First-principles data

Crystal & Space group & Method & Result \\
\hline
C14H8CuF4O5 & P-1 & r²SCAN+rVV10 shifted to the HSE06 gap & refractive index at 589 nm for light polarized at 54° to a 1.55; refractive index at 589 nm for light polarized at 39° to a 1.75; index of refraction at 589 nm along a principal axis tilted 40° from b 1.79 \\
Ra2InO3Cl & #129 & r²SCAN shifted to the HSE06 gap & E_onset (direct absorption, α = 1/μm) 3.58 eV; calculated E_onset − E_g 0.62 eV; E_onset (direct absorption, α = 10/μm) 4.17 eV; direct-transition absorption coefficient α(589 nm) 0.00 per μm; ideal solar cell efficiency η (thickness L = 0.5 μm, direct absorption) 0.8 % \\
C2H5CdN3O5S & #2 & r²SCAN+rVV10 & elastic tensor component C11 54.5 GPa; elastic tensor component C12 15.3 GPa; elastic tensor component C13 29.4 GPa; elastic tensor component C22 24.3 GPa; elastic tensor component C23 20.1 GPa; elastic tensor component C33 37.5 GPa \\
rubidium silver copper bromide (RbAgCu2Br4) & #23 & r²SCAN+rVV10 & b-axis hole mass m_h,b 0.99 mₑ; effective mass of holes in the c direction 1.9 mₑ; hole mass along the a-axis 1.9 mₑ \\